DFT results

## LaO9Ta3 in C2/m, Ta-site vacancy, Wyckoff position 4i (0.42, 0, 0.26), at the chemical potential limit that most favours the defect
r2SCAN with HSE06 band edges results
remark: further charges may be stable
formation energy at the VBM for charge state -3: 13.02 eV
formation energy at the VBM for charge state -4: 14.54 eV
formation energy at the VBM for charge state -5: 15.60 eV

## ordered In0.6Al0.4P in C2/m, substitutional Si on the Al site, 1 in every 6 substituted
r2SCAN meta-GGA results
remark: doubtful: the cells may differ in a second way, such as a distortion that only some of them made, so their differences needn't come from the stated change
mean density of states in a window of roughly ±0.4 eV centred on E_F: 0.233 states/eV per atom